Simulation summary

r²SCAN gives Ti2Co2In (No. 127) an average volume per atom of 14.7 Å^3/atom. DFT-LDA predicts that AlBAs2 (No. 160) ((0001) biaxial strain, ε = +2%) has an average volume per atom of 18.3 Å^3/atom. Stillinger-Weber (force field) gives CdHg6S7 (No. 160) an average volume per atom of 25.1 Å^3/atom. SevenNet-l3i5 (machine-learned potential) gives Ti3NbSi2 (No. 65) an average volume per atom of 15.6 Å^3/atom. r²SCAN gives Rb2CaBr2I2 (No. 139) an average volume per atom of 42.3 Å^3/atom. GGA-PBEsol gives GeSn6C (P3m1) (+1.2% biaxial strain in the (0001) plane) an average volume per atom of 28.6 Å^3/atom. r²SCAN predicts that Ca3AgAl3 (No. 12) has an average volume per atom of 25.9 Å^3/atom. HSEsol predicts that LaSbS3 (No. 161) has an average volume per atom of 31.9 Å^3/atom. r²SCAN+rVV10 predicts that AgPdCl4 (P-1) has an average volume per atom of 23.1 Å^3/atom. r²SCAN predicts that Zn3Pb5Se4Te4 (No. 8) has an average volume per atom of 34.8 Å^3/atom. TPSS gives ZrWNb2N4 (No. 156) an average volume per atom of 11.0 Å^3/atom. r²SCAN predicts that IrAu3 (No. 221) has an average volume per atom of 16.6 Å^3/atom.